When CsCrUO6 (P21/c) is calculated with r2SCAN+U, the unit cell volume is 627.5 Å³ and the number of atoms in the cell is 36.